r2SCAN meta-GGA predicts that NbPt₆Al in P4/mmm, #123 has a volume-normalized absorption cross section of a small nanosphere in water (400–700 nm) of 7.4 μm²/μm³ and a volume-normalized absorption cross section of a small nanosphere in water (700–1350 nm) of 2.5 μm²/μm³.
r2SCAN meta-GGA gives Mg₄CuAu₂ in R3̄m, #166 a volume of 18 Å3/atom.
r²SCAN+U gives CaFe₂(PO₄)₂(OH) in Pbam, #55 a compression modulus of 109 GPa.
r²SCAN+rVV10 predicts that C15H11NO2 in P-1 has a n(N 2p) per atom summed over filled states of 3.4 and a mean energy of the filled nitrogen 2p states measured from the valence band edge of -5.32 eV.
r2SCAN meta-GGA predicts that CaCuGe2O6 in P21/c has a cV(298 K) of 0.538 J/(g K).
r²SCAN+rVV10 gives Y₇BCl₁₂ in R3̄, #148 a formation energy of -2.3 eV atom⁻¹.
HSE06 hybrid DFT predicts that the (100) surface of TeO2 in P-1 (ending in TeO over O, from the bulk band edges) has a surface EA of 2.5 eV.
r²SCAN+rVV10 gives K₃NaZr₂Te₆ in C2/m, #12 a mean atoms-in-molecules (AIM) charge on K of 0.78 e, a mean atoms-in-molecules (AIM) charge on Na of 0.85 e, a mean atoms-in-molecules (AIM) charge on Zr of 1.87 e and a mean atoms-in-molecules (AIM) charge on Te of -1.16 e.
r2SCAN meta-GGA predicts that Ba₅Au₂Sb in I4/mcm, #140 has a shortest Au–Au bond length of 3.25 Å, a first-neighbor distance r(Ba–Au) of 3.39 Å and a first-neighbor distance r(Ba–Sb) of 3.74 Å.
r²SCAN+rVV10 predicts that the orthorhombic PtSi(101)/orthorhombic SnS(100) interface has a shortest interfacial contact distance of 2.49 Å and a potential step due to the interface dipole of 0.89 eV.
r²SCAN+U+rVV10 predicts that Zn2VO(PO4)2 in I4cm has a compression modulus of 76 GPa.
r²SCAN shifted to the HSE06 gap predicts that AgSe in P1̄, #2 has a n at 589 nm along the indicatrix axis 13° from the crystallographic c axis of 2.73, a refractive index at 589 nm in a direction 30° from the a axis of 3.38 and a refractive index at 589 nm for light polarized at 24° to b of 4.40.
r²SCAN+rVV10 with HSE06 band edges gives a cubic Na₂Te(111)/cubic CaF₂(111) junction a valence band offset ΔEv (positive if lower in CaF₂) of 5.35 eV and a conduction band offset ΔEc (positive if lower in CaF₂) of -1.43 eV.
r2SCAN meta-GGA gives V-phase Nb₄Ni₄Si₇ a L* of 76, an a* of 0.00, a color parameter b* of 9 and a C*ab of 9.
r²SCAN+rVV10 gives C₂₀H₁₈FeO in P2₁, #4 a conduction-band effective mass of 6.30 m0.
r2SCAN meta-GGA gives MgTi2Ta in P4/mmm a net magnetization of 0.0 μB/atom.